W2Ga4Ge (P4/mbm) / r²SCAN+rVV10, for the best-conducting or the mean polarisation (remark: above a zero of ε1 at 1.34 eV that is too damped to count) / lowest plasmon energy ħω_p (highest-conductivity or averaged polarization) 18.36 eV